Crystal, Space group, Theory, Conventional cell volume (Z = 2) [Å³]
HfYF7, P21, DFT-r2SCAN, 275.8